{"formula": "SrZrN2", "sg": "R-3m", "xc": "HSE03", "maximum phonon frequency at Γ (simulation cell) [cm^-1]": 605.8}
{"formula": "ZnCdS2", "sg": "P-4m2", "xc": "r2SCAN", "maximum phonon frequency at Γ (simulation cell) [cm^-1]": 308.2, "energy relative to the composition-weighted average of ZnS and CdS in their F-43m forms [meV/atom]": 18.23}